Computed values

Calculations on ruthenium tetracarbonyl (RuC₄O₄) [Ibam, #72] with r2SCAN+rVV10+SOC yield a unit-cell volume (Z = 4) of 541.6 Å³.
Calculations on ordered Cs₀.₅Rb₀.₅Ag₃Se₂ [Cm, #8] with PBEsol yield a unit-cell volume (24 atoms) of 588.1 Å³.
Calculations on RbMnZrF₇ [Cmcm, #63] with PBE+U yield a unit-cell volume (40 atoms) of 634.0 Å³ and a volume per atom of 15.85 Å³.
With PBEsol, we obtain for BiCuCoSn [P3m1] a unit-cell volume (4 atoms) of 73.24 Å³.
With SevenNet-l3i5 (machine-learned potential), we obtain for HgIn₂PbBr₄ [C2/m, #12] (remark: doubtful: it relaxed to a cell whose proportions differ from the given one's by over 8%) a unit-cell volume (Z = 2) of 584.5 Å³ and a volume per atom of 36.53 Å³.
With r2SCAN+U, we obtain for Tl₂MnVCl₆ [R3̄, #148] a unit-cell volume (hexagonal axes, Z = 3) of 749.4 Å³.
With r2SCAN+rVV10, we obtain for SbNOF₆ [I2₁3, #199] a unit-cell volume (72 atoms) of 965.5 Å³.
Calculations on NaVO₂ [P2/c, #13] with PBEsol yield a unit-cell volume (8 atoms) of 79.42 Å³ and a volume per atom of 9.927 Å³.
Calculations on LaBiCu2O4 [P-3m1] with GAM yield a unit-cell volume (8 atoms) of 148.8 Å³ and a volume per atom of 18.61 Å³.
Calculations on NaBaTeF [P4/nmm, #129] with PET-MAD-S 1.6 (machine-learned potential) yield a unit-cell volume of 220.2 Å³ and a number of formula units Z of 2.
With HSE06+D3(BJ), we obtain for AlGaNP [P1, #1] a unit-cell volume (12 atoms) of 177.5 Å³.
Calculations on tungsten ditelluride (WTe₂) [P6₃mc, #186] with r2SCAN+D4 yield a unit-cell volume (Z = 4) of 327.1 Å³ and a volume per atom of 27.26 Å³.
Calculations on SnPbSe₂ [P4/mmm, #123] with AM05 yield a unit-cell volume (4 atoms) of 110.5 Å³.
Calculations on MoRuGe₂ [P2₁, #4] with PET-OMAD-S (machine-learned potential) yield a unit-cell volume of 116.5 Å³, a number of formula units Z of 2 and a volume per atom of 14.56 Å³.
Calculations on ScPb2TaO6 [Pmm2] with MACE-MPA-0 (machine-learned potential) yield a unit-cell volume of 142.4 Å³ and a number of atoms in the cell of 10.
With r2SCAN, we obtain for SrIrGe₃ [I4mm, #107] a unit-cell volume of 202.6 Å³ and a number of formula units Z of 2.